Calculated properties

When AuInTe2 (Pccm) is calculated with r²SCAN+rVV10, the cell volume V (8 atoms) is 257.8 Å³.

We ran r2SCAN on BaSrMn2As4 (Pmn2_1) and found that its cell volume V is 393.1 Å³ and its number of formula units Z is 2.

We ran PET-MAD-S 1.6 (machine-learned potential) on PtAuAl4 (P4/mmm) and found that its cell volume V (6 atoms) is 106.2 Å³.

When In5GaP5Sb (Pmm2) is calculated with PBEsol, the cell volume V is 309.7 Å³ and the number of atoms in the cell is 12.